Ba$_{3}$SSe$_{2}$ (P$\bar{3}$m1, trigonal) by GLLB-SC → orientationally averaged effective hole mass (harmonic average) 0.627 m₀
TaYN$_{2}$O (Ima2, orthorhombic) by HLE17 → orientationally averaged effective hole mass (harmonic average) 1.741 m₀
barium cadmium selenide BaCdSe$_{2}$ (P6$_{3}$/mmc, hexagonal) by SCAN → orientationally averaged effective hole mass (harmonic average) 0.379 m₀
Cd3HgTe4 (Pmm2) by GGA-PBEsol → orientationally averaged effective hole mass (harmonic average) 0.075 m₀
Bi2LuO4F (C2/m) by r²SCAN → orientationally averaged effective hole mass (harmonic average) 1.050 m₀
RbCdAs (P4/nmm) by LAK → orientationally averaged effective hole mass (harmonic average) 0.512 m₀
K2TlAsCl6 (R3) by GGA-PBEsol → orientationally averaged effective hole mass (harmonic average) 0.318 m₀, G$_{VRH}$ 6.53 GPa, Young's modulus (Voigt–Reuss–Hill average) 17.62 GPa, stiffness matrix element C11 30.96 GPa, stiffness matrix element C12 18.68 GPa
indium gallium aluminum phosphide In$_{5}$GaAlP$_{7}$ (R3m, rhombohedral), +2.4% biaxial strain in the (0001) plane, other dimensions held by GGA-PBEsol → orientationally averaged effective hole mass (harmonic average) 0.158 m₀, strain energy E$_{s}$ 13.66 meV per atom, avg. in-plane stress (+ = tension) 3.666 GPa
C$_{24}$H$_{18}$NPS (P$\bar{1}$, triclinic), at 2 GPa by r2SCAN+D3(BJ) → orientationally averaged effective hole mass (harmonic average) 3.576 m₀
HfBaAs$_{2}$O$_{8}$ (C2/m, monoclinic) by mBEEF (remark: doubtful) → orientationally averaged effective hole mass (harmonic average) 3.970 m₀
zinc metastannate (Amm2, orthorhombic) by GGA-PBEsol (remark: doubtful) → orientationally averaged effective hole mass (harmonic average) 1.423 m₀
C$_{2}$H$_{18}$ZnN$_{2}$O$_{12}$S$_{2}$ (P$\bar{1}$, triclinic), at 1 GPa by r2SCAN+D3(BJ) (remark: doubtful) → orientationally averaged effective hole mass (harmonic average) 4.766 m₀
Pb$_{4}$GeTe$_{5}$ (I4/mmm, tetragonal) by r²SCAN → orientationally averaged effective hole mass (harmonic average) 0.108 m₀
potassium lanthanum titanium oxide KLaTi$_{2}$O$_{6}$ (Amm2, orthorhombic), on the lattice of KLaZr2O6 by BLYP → orientationally averaged effective hole mass (harmonic average) 1.473 m₀
C$_{24}$H$_{16}$S$_{2}$ (P2$_{1}$/c, monoclinic), at 1 GPa by rVV10 → orientationally averaged effective hole mass (harmonic average) 1.979 m₀
lithium yttrium telluride LiYTe$_{2}$ (I4$_{1}$/amd, tetragonal) by r2SCAN+D3(BJ)-ATM → orientationally averaged effective hole mass (harmonic average) 0.343 m₀